First-principles data

According to r2SCAN+rVV10 and r2SCAN, γ-indium(III) selenide (P6$_{1}$, #169) (remark: signs depend on the cell's orientation) has a piezoelectric coefficient d$_{14}$ of -1.6 pC/N, a piezoelectric coefficient d$_{15}$ of 3.0 pC/N, a piezoelectric coefficient d$_{31}$ of 0.9 pC/N and a piezoelectric coefficient d$_{33}$ of -6.3 pC/N.
At the r2SCAN+rVV10 level, YbPSe$_{4}$ (P$\bar{1}$, #2) shows a modulus of the Yb atomic spin moment with SO coupling of 0.52 μ_B.
According to r2SCAN+rVV10 with HSE06 band edges, the RuGa$_{2}$(111) [Fddd]/Ba$_{3}$V$_{2}$O$_{8}$(01$\bar{1}$2) [R$\bar{3}$m] heterojunction has a valence band offset ΔE$_{v}$ (positive if lower in Ba$_{3}$V$_{2}$O$_{8}$) of 4.52 eV and a conduction band offset ΔE$_{c}$ (positive if lower in Ba$_{3}$V$_{2}$O$_{8}$) of -0.23 eV.
According to r2SCAN+rVV10, Zn$_{2}$Si$_{2}$As$_{3}$P (C2, #5) has a bulk modulus B$_{0}$ of 83 GPa.
According to rVV10, ZrTaSnS$_{6}$ (P3m1, #156) (under 3 GPa pressure) has a theoretical electronic band gap of 0.0 eV.
At the r²SCAN level, YNiGa$_{2}$Al$_{4}$ (P4/mmm, #123) shows a d$_{NN}$(Ga–Ga) of 2.39 Å, a Ni–Al nearest-neighbor distance of 2.44 Å and an Y–Ga nearest-neighbor distance of 3.13 Å.
According to r2SCAN+rVV10, melt-quenched amorphous As$_{40}$Te$_{17}$Se$_{43}$ (at.%) (remark: a learned potential made the glass) has a density d of 4.69 g/cm³.
According to GGA-PBEsol, a neutral N interstitial in VSiSb (P4/nmm, #129) (24-atom supercell, referenced to the pure elements) has a defect formation energy of 1.6 eV.